1. β-arsenic telluride: r2SCAN+D3(BJ) unit cell volume (hexagonal axes) 419.9 Å³, number of formula units Z 3
2. KCaP (P4/nmm, #129): HSE06 hybrid DFT cell volume 188.3 Å³, number of formula units Z 2